hexagonal Bi2MoZr6 [No. 189] was studied in DFT-r2SCAN, where its mean imaginary part of the interband dielectric function from 800 to 2500 nm equals 45.
hexagonal Nb4C2BiAs [No. 187] was studied in DFT-r2SCAN, where its mean imaginary part of the interband dielectric function from 800 to 2500 nm equals 43.
Within DFT-r2SCAN, tetragonal SnCoYLa2 [No. 123] is found to have a mean imaginary part of the interband dielectric function from 800 to 2500 nm of 26.
Within DFT-r2SCAN, tetragonal Be3Pt4Ta [No. 123] is found to have a mean imaginary part of the interband dielectric function from 800 to 2500 nm of 28.